[GAM] Ga₂In₂As₃Sb in P3m1, at p = 0.5 GPa: cell volume per atom = 29.4 Å³/atom
[DFT (r2SCAN)] PdLaCa in P2₁/c: cell volume per atom = 31.2 Å³/atom